Simulation summary

Crystal; Space group; Functional; Result
NaCsI2; P4/mmm, no. 123; PET-OMAD-S (machine-learned potential); "volume of the conventional unit cell 187.9 Å³; number of formula units Z 1"
Ga3Ni5; Cmmm, no. 65; TPSS; cell volume (Z = 2) 184.7 Å³
Re4Y2Si2BC; C2/m, no. 12; DFT-PBEsol; "unit cell volume 313.0 Å³; number of atoms in the cell 20; volume per atom 15.65 Å³"
ReNaCsH9; Pnma, no. 62; DFT-r2SCAN; "cell volume V 572.6 Å³; number of atoms in the cell 48; volume per atom 11.93 Å³"
Ni2Sr; Fd-3m, no. 227; DFT-r2SCAN; "unit cell volume 397.7 Å³; number of atoms in the cell 24; volume per atom 16.57 Å³"
AlPdLi2; F-43m, no. 216; PET-MAD-S 1.6 (machine-learned potential); "unit cell volume 225.0 Å³; number of formula units Z 4"
NiSi2; Fm-3m; DFT-r2SCAN; "unit cell volume (12 atoms) 156.1 Å³; volume per atom 13.01 Å³"
Al2In5As7; R3m, no. 160; PET-OMat-S (machine-learned potential); cell volume V (hexagonal axes, 42 atoms) 1168 Å³
Ba4Al5Te11I; I-4; HSEsol; "unit cell volume 1469 Å³; number of atoms in the cell 42"
W3HfSe7Te; P3m1, no. 156; rVV10; "unit cell volume 275.6 Å³; number of formula units Z 1"
AlGaW6; Pm-3, no. 200; PET-MAD-S 1.6 (machine-learned potential); "volume of the conventional unit cell 122.9 Å³; number of formula units Z 1"
InCuSe2; P-4m2, no. 115; r2SCAN+rVV10; unit cell volume (4 atoms) 96.84 Å³